GaIr2Y3 in P4/mmm by r2SCAN => worst-axis ρ0λ 19.8 ×10⁻¹⁶ Ω m²
Ti2Y in Cmcm by r2SCAN => worst-axis ρ0λ 48.2 ×10⁻¹⁶ Ω m²
Rh2ZrMg in P4/mmm by r2SCAN => worst-axis ρ0λ 32.0 ×10⁻¹⁶ Ω m²
NbY2La3N6 in C2/m by r2SCAN => worst-axis ρ0λ 20.3 ×10⁻¹⁶ Ω m²
W3V8Nb in P3m1 by r2SCAN => worst-axis ρ0λ 19.5 ×10⁻¹⁶ Ω m²
W4VSi10 in I4/mmm by r2SCAN => worst-axis ρ0λ 67.7 ×10⁻¹⁶ Ω m²
Sn4SbAs5 in I4/mmm by r2SCAN => worst-axis ρ0λ 10.7 ×10⁻¹⁶ Ω m²
Al3ZnPd2 in P4/mmm by r2SCAN => worst-axis ρ0λ 27.6 ×10⁻¹⁶ Ω m²
SnGa2Y2 in P4/mbm by r2SCAN => worst-axis ρ0λ 32.1 ×10⁻¹⁶ Ω m²
MnNi6Pt5 in Cmmm by r2SCAN => worst-axis ρ0λ 10.2 ×10⁻¹⁶ Ω m², spin polarization of the current 53 %
Al4CuBa2Si3 in P-4m2 by r2SCAN => worst-axis ρ0λ 122 ×10⁻¹⁶ Ω m²
Bi2Ni3Se2 in R-3m by r2SCAN => worst-axis ρ0λ 15.3 ×10⁻¹⁶ Ω m²
InZnSr3 in Cmcm by r2SCAN => worst-axis ρ0λ 36.6 ×10⁻¹⁶ Ω m²
AlMg3Ca6 in P2_1/m by r2SCAN => worst-axis ρ0λ 36.9 ×10⁻¹⁶ Ω m²
Fe2Sr2Si2C in C2/m by r2SCAN => worst-axis ρ0λ 62.1 ×10⁻¹⁶ Ω m²
ZnIr2Rh in C2/m by r2SCAN => worst-axis ρ0λ 14.7 ×10⁻¹⁶ Ω m²
Pd5Zr4Sc in P4/mmm by r2SCAN => worst-axis ρ0λ 13.4 ×10⁻¹⁶ Ω m²
Al3PtPd2Zr3 in P-62m by r2SCAN => worst-axis ρ0λ 208 ×10⁻¹⁶ Ω m²
AgLi2Ge in R-3m by r2SCAN => worst-axis ρ0λ 70.2 ×10⁻¹⁶ Ω m²
Sn4Mg6Ba in P-6m2 by r2SCAN => worst-axis ρ0λ 118 ×10⁻¹⁶ Ω m²
Sr2Pt4Ge3P in P-4m2 by r2SCAN => worst-axis ρ0λ 81.2 ×10⁻¹⁶ Ω m²
AuPd6Ba2B in R-3m by r2SCAN => worst-axis ρ0λ 40.4 ×10⁻¹⁶ Ω m²
SrRh2Ga in R-3m by r2SCAN => worst-axis ρ0λ 21.5 ×10⁻¹⁶ Ω m²
ZnIr5Sc2B2 in P4/mbm by r2SCAN => worst-axis ρ0λ 28.5 ×10⁻¹⁶ Ω m²